Computed values

| crystal | space group | method | result |
|---|---|---|---|
| orthorhombic BaAuIn$_{4}$ | Cmcm | r2SCAN | energy above the hull (EAH) 45 meV per atom; cohesive energy of the solid 3.00 eV/atom; total DOS at the Fermi energy 0.29 per eV per atom; bare Sommerfeld coefficient 4.14 mJ/(mol K²); volumetric mass density 8.16 g/cm³; spin-orbit-corrected formation energy per atom -0.500 eV/atom |
| monoclinic Sr$_{2}$BiNiO$_{6}$ | P2$_{1}$/c | r2SCAN+U | energy above the hull (EAH) 57 meV per atom; total DOS at the Fermi energy 0.02 per eV per atom; bare Sommerfeld coefficient 0.5 mJ/(mol K²); volumetric mass density 6.91 g/cm³; spin-orbit-corrected formation energy per atom -1.890 eV/atom |
| monoclinic Ca$_{8}$Ga$_{2}$Ge | C2/m | r2SCAN | energy above the hull (EAH) 40 meV per atom; cohesive energy of the solid 2.77 eV/atom; total DOS at the Fermi energy 0.38 per eV per atom; bare Sommerfeld coefficient 9.9 mJ/(mol K²); volumetric mass density 2.64 g/cm³ |
| rhombohedral CaCr$_{4}$S$_{8}$ | R$\bar{3}$m | r2SCAN | energy above the hull (EAH) 61 meV per atom; cohesive energy of the solid 4.17 eV/atom; total DOS at the Fermi energy 0.45 per eV per atom; bare Sommerfeld coefficient 13.9 mJ/(mol K²); volumetric mass density 3.12 g/cm³ |
| tetragonal Sr$_{2}$MnPt$_{3}$Sb$_{4}$ | P$\bar{4}$m2 | r2SCAN | energy above the hull (EAH) 57 meV per atom; cohesive energy of the solid 4.22 eV/atom; total DOS at the Fermi energy 0.31 per eV per atom; bare Sommerfeld coefficient 7.3 mJ/(mol K²); volumetric mass density 9.15 g/cm³; spin-orbit-corrected formation energy per atom -0.792 eV/atom |
| Hf4Nb2C3P3 | C2/c | r2SCAN | energy above the hull (EAH) 16 meV per atom; cohesive energy of the solid 7.08 eV/atom; total DOS at the Fermi energy 0.26 per eV per atom; bare Sommerfeld coefficient 7.4 mJ/(mol K²); volumetric mass density 9.77 g/cm³; spin-orbit-corrected formation energy per atom -1.136 eV/atom |
| Sr2Ag4In3 | Cmce | r2SCAN | energy above the hull (EAH) 64 meV per atom; cohesive energy of the solid 2.78 eV/atom; total DOS at the Fermi energy 0.40 per eV per atom; bare Sommerfeld coefficient 8.55 mJ/(mol K²); volumetric mass density 7.17 g/cm³ |
| tetragonal Tb$_{2}$InGe$_{2}$ | P4/mbm | r2SCAN | energy above the hull (EAH) 0.0 meV per atom; total DOS at the Fermi energy 0.44 per eV per atom; bare Sommerfeld coefficient 5.15 mJ/(mol K²); volumetric mass density 8.42 g/cm³ |
| triclinic Co$_{2}$RhSe$_{4}$ | P$\bar{1}$ | r2SCAN | energy above the hull (EAH) 42 meV per atom; cohesive energy of the solid 3.94 eV/atom; total DOS at the Fermi energy 0.35 per eV per atom; bare Sommerfeld coefficient 5.67 mJ/(mol K²); volumetric mass density 7.25 g/cm³ |
| tetragonal LaAu$_{4}$In$_{2}$ | I4/mmm | r2SCAN | energy above the hull (EAH) 18 meV per atom; cohesive energy of the solid 3.77 eV/atom; total DOS at the Fermi energy 0.29 per eV per atom; bare Sommerfeld coefficient 4.83 mJ/(mol K²); volumetric mass density 12.96 g/cm³; spin-orbit-corrected formation energy per atom -0.580 eV/atom |
| YMg11Au | C2/m | r2SCAN | energy above the hull (EAH) 26 meV per atom; cohesive energy of the solid 2.18 eV/atom; total DOS at the Fermi energy 0.36 per eV per atom; bare Sommerfeld coefficient 11.2 mJ/(mol K²); volumetric mass density 3.16 g/cm³; spin-orbit-corrected formation energy per atom -0.153 eV/atom |
| Rh2Zn2Si | P4/mbm | r2SCAN | energy above the hull (EAH) 107 meV per atom; cohesive energy of the solid 4.21 eV/atom; total DOS at the Fermi energy 0.40 per eV per atom; bare Sommerfeld coefficient 4.75 mJ/(mol K²); volumetric mass density 8.33 g/cm³ |